Computed values

According to r²SCAN + spin-orbit coupling, electrons in La2AgCuO2S2 [P-4m2] has a Seebeck coefficient (1e+18 cm⁻³ doping, 900 K) of -530 μV/K, a Seebeck coefficient (1e+19 cm⁻³ doping, 900 K) of -334 μV/K, a Seebeck coefficient (1e+20 cm⁻³ doping, 900 K) of -156 μV/K and a Seebeck coefficient (1e+21 cm⁻³ doping, 900 K) of -49 μV/K. According to r²SCAN+rVV10, C13H20N2O5 [C2/c] has a n(N 2p) per atom summed over filled states of 3.8 and a nitrogen 2p band centre (filled states only, valence band top at zero) of -4.72 eV. At the PBE level, europium bismuth tungsten oxide (EuBiW2O9) [Pnma] shows a spin magnetic moment μS on the europium atom of 5.99 μ_B. According to r2SCAN, the RhSi–Si(110) interface, with In segregated at the interface has an interfacial energy of 1.18 J m-2. At the r²SCAN+SOC level, ordered ScP0.25As0.75 [Cmmm] (+3% [010] uniaxial strain) shows a theoretical bandgap energy of 0.00 eV. At the HSE06 level, the point defect Li(Sr) in strontium aluminum antimonide (Sr3AlSb3) [Cmce] (Wyckoff site 8f, x = 0, y = 0.19, z = 0.15) shows a (0/-) CTL above the VBM of 0.03 eV and a (0/-) CTL below the CBM of 1.00 eV. At the r²SCAN+rVV10 level, C8H4O4Zn [P21/c] shows a mh* (DOS) of 10 m0, a NV (300 K) of 8e+20 per cm³ and an energy offset between the first and second valence bands of 0.00 eV. At the r²SCAN+rVV10 level, BaI2O6 [C2] shows a mass per unit volume of 4.79 g/cm^3, an energy above the convex hull of competing phases of 107 meV per atom and a cohesive energy (E_coh) of 3.56 eV/atom. Measurements on BaI2O6 (C2/c) find a density of 5.23 g/cm³ (293 K). At the r²SCAN+D3(BJ) level, C4H10N4S2 [P21/c] shows an electron effective mass of 1.22 m0. According to HSE06, CdMgPb2Se6Sn2 [C2] (under biaxial strain of -1.5% in the (010) plane) has a distance from Se to its farthest first-shell neighbor of 3.208 Å and an ε⊥ (normal to the (010) plane) of 1.231 %. At the r2SCAN level, GeNi3S2Se2 [C2] shows a phonon band centre of 191 1/cm, a ΘD from the first moment of the phonon DOS of 367 K, a width of the largest phonon bandgap of 57 1/cm, a vibrational zero-point energy of 35.6 meV per atom and a specific heat cv at 298 K of 0.389 kJ/(kg K). At the r2SCAN level, La2MgNi4Sb3 [P-4m2] shows a Mg quadrupolar coupling magnitude of 1.20 MHz and a highest Mg NQR frequency of 0.359 MHz.